DFT results

compound	space group	theory	result
Ti6Ni5Pt	P-1	DFT-r2SCAN	states at Fermi level with spin-orbit coupling 0.78 per eV per atom; cohesive energy with spin-orbit coupling 5.13 eV/atom
Y2RhIr3	R-3m	DFT-r2SCAN	states at Fermi level with spin-orbit coupling 0.61 per eV per atom; cohesive energy with spin-orbit coupling 6.29 eV/atom
TlSr(CO3)2	C2/c	DFT-r2SCAN	states at Fermi level with spin-orbit coupling 0.11 per eV per atom
BaIr2As2	C2/c	DFT-r2SCAN	states at Fermi level with spin-orbit coupling 0.29 per eV per atom
α-Po	-	r2SCAN+rVV10	states at Fermi level with spin-orbit coupling 0.57 per eV per atom
Sr2GaSn	Amm2	DFT-r2SCAN	states at Fermi level with spin-orbit coupling 0.33 per eV per atom
Nd2AuP2O	C2/m	DFT-r2SCAN	states at Fermi level with spin-orbit coupling 0.06 per eV per atom
K4LiPa3S8	R-3m	r2SCAN+rVV10	states at Fermi level with spin-orbit coupling 0.40 per eV per atom
Cs3AuPo	P6_3/m	r2SCAN+rVV10	states at Fermi level with spin-orbit coupling 0.19 per eV per atom
Ag5AuTe6	P-1	r2SCAN+rVV10	states at Fermi level with spin-orbit coupling 0.34 per eV per atom
Au5In2Ge	P1	DFT-r2SCAN	states at Fermi level with spin-orbit coupling 0.31 per eV per atom
Nd3Pt2	R-3	DFT-r2SCAN	states at Fermi level with spin-orbit coupling 0.85 per eV per atom